{"formula": "KRuAs", "sg": "P4/nmm, no. 129", "xc": "r2SCAN+rVV10", "ρ [g cm⁻³]": 5.27, "cohesion energy [eV/atom]": 4.00, "DOS at E_F [per eV per atom]": 0.215}
{"formula": "LiPt₂Zn", "sg": "P4/mmm, no. 123", "xc": "r²SCAN", "ρ [g cm⁻³]": 14.43, "decomposition energy (negative if stable) [meV atom⁻¹]": 41, "cohesion energy [eV/atom]": 4.21, "DOS at E_F [per eV per atom]": 0.27}